Q: What does r²SCAN give for a (011̄5) slab of calcium gallium bromide (CaGaBr₃) (R3̄c, rhombohedral) (remark: perhaps lowered by a distortion)?
A: The surface energy γ is 0.15 J m⁻².

Q: What does r²SCAN give for MgZn2-type ScOs₂?
A: The DOS at the Fermi level is 0.88 per eV per atom.